Crystal & Space group & Functional & Result \\
\hline
AcHgBi$_{2}$ & P4/nmm, tetragonal & DFT-PBEsol & volume of the unit cell (Z = 2) 240.7 Å³; volume per atom 30.09 Å³ \\
RuCuAl$_{12}$ & Amm2, orthorhombic & PET-OMat-S (machine-learned potential) & volume of the unit cell (28 atoms) 447.6 Å³; volume per atom 15.98 Å³ \\
KSrHfBiO$_{6}$ & F$\bar{4}$3m, cubic & DFT-PBEsol & volume of the unit cell 563.0 Å³; number of atoms in the cell 40 \\
ordered K$_{0.25}$Li$_{1.75}$O & P$\bar{4}$3m, cubic & PBE+D2 & volume of the unit cell 115.6 Å³; number of atoms in the cell 12 \\
AsSeBr & P21/m & rVV10 & volume of the unit cell 163.6 Å³; number of formula units Z 2 \\
Ga$_{5}$P$_{3}$As$_{2}$ & R3m, rhombohedral & DFT-PBE & volume of the unit cell (hexagonal axes) 672.9 Å³; number of formula units Z 3 \\
KCuThS$_{3}$ & Cmcm, orthorhombic & DFT (r2SCAN) & volume of the unit cell 602.9 Å³; number of atoms in the cell 24 \\
gamma′-tetrairon nitride & - & DFT-PBEsol & volume of the unit cell (5 atoms) 50.23 Å³ \\
SiGeO$_{4}$ & Cmmm, orthorhombic & DFT (r2SCAN) & volume of the unit cell 103.1 Å³; number of formula units Z 2; volume per atom 8.591 Å³ \\
NbPtIn & P4/nmm, tetragonal & DFT (r2SCAN) & volume of the unit cell 116.2 Å³; number of formula units Z 2 \\
SrSiS$_{3}$ & Pm$\bar{3}$m, cubic & vdW-DF2 & volume of the unit cell 114.3 Å³; number of atoms in the cell 5; volume per atom 22.85 Å³ \\
L21 HfNi$_{2}$Sn & - & SevenNet-0 (machine-learned potential) & volume of the unit cell (Z = 4) 246.8 Å³; volume per atom 15.43 Å³ \\